Computed values

1. SnGaAuPd₂ (P3m1): optB88-vdW cell volume (5 atoms) 95.26 Å³
2. Mn5Si3-type Zr₅Si₃: OFR2 cell volume 305.1 Å³, number of formula units Z 2, volume per atom 19.07 Å³
3. Ga₂N (I4₁/amd): DFT (PBEsol) cell volume 152.3 Å³, number of formula units Z 4, volume per atom 12.69 Å³
4. PAsO₄ (Pnma): PBE+D3(BJ) cell volume 306.5 Å³, number of atoms in the cell 24
5. CdLuCI (P3̄m1): r²SCAN+D4 cell volume 175.5 Å³, number of atoms in the cell 8
6. Cu₇Sb (P2₁/m): r2SCAN meta-GGA cell volume (16 atoms) 207.0 Å³
7. InPd₆ (R3̄): DFT (PBEsol) cell volume (hexagonal axes) 321.7 Å³, number of formula units Z 3
8. CsCdZn3As3 (Pmm2): OFR2 cell volume (8 atoms) 190.0 Å³, volume per atom 23.75 Å³
9. IrHfGe₂ (P4/nmm): HSE06 hybrid DFT cell volume (Z = 2) 135.7 Å³
10. Ti3SbN (Cmcm): r2SCAN meta-GGA cell volume 296.8 Å³, number of formula units Z 4
11. ordered In₀.₆₂₅Al₀.₃₇₅P₀.₅Sb₀.₅ (R3m): r2SCAN meta-GGA cell volume (hexagonal axes) 1351 Å³, number of atoms in the cell 48
12. WC-type NbN: PET-OMat-S (machine-learned potential) cell volume 22.22 Å³, number of formula units Z 1
13. Os₆BSi₂ (P6̄2m): HSE06 hybrid DFT cell volume 112.7 Å³, number of atoms in the cell 9
14. Rb5SrBr6 (C2/m): r²SCAN+rVV10 cell volume (24 atoms) 979.4 Å³
15. In₅N₃As₂ (R3m): r2SCAN meta-GGA cell volume (hexagonal axes) 604.2 Å³, number of formula units Z 3
16. Sn₂SeS (Cm): optB86b-vdW cell volume 206.2 Å³, number of formula units Z 2, volume per atom 25.77 Å³